First-principles data

Task: estimate the r2SCAN with HSE06 band edges result for Sm_Nd in Ba2NdSbO6 in R-3, rhombohedral (at the defect's most favorable μ limit) (remark: further charges may be stable).
Answer: defect formation energy at the valence band maximum (q = 0) 0.07 eV

Task: estimate the r2SCAN with HSE06 band edges result for N on S's site in Ag2MgGeS4 in I-4 (in the growth that favours it most).
Answer: defect formation energy at the valence band maximum (q = +2) 3.45 eV, defect formation energy at the valence band maximum (q = +1) 3.78 eV, defect formation energy at the valence band maximum (q = 0) 3.20 eV and defect formation energy at the valence band maximum (q = -1) 4.12 eV

Task: estimate the r2SCAN with HSE06 band edges result for O vacancy in Ca6SnO8 in Fm-3m (site 24e at 0.22 0 0, in the growth that favours it most) (remark: further charges may be stable).
Answer: defect formation energy at the valence band maximum (q = +2) -3.16 eV, defect formation energy at the valence band maximum (q = +1) -0.70 eV and defect formation energy at the valence band maximum (q = 0) 2.22 eV

Task: estimate the r2SCAN with HSE06 band edges result for Ca_i in antifluorite Ca2Ge (at the defect's most favorable μ limit) (remark: further charges may be stable).
Answer: defect formation energy at the valence band maximum (q = +2) -1.23 eV, defect formation energy at the valence band maximum (q = +1) -0.30 eV and defect formation energy at the valence band maximum (q = 0) 0.71 eV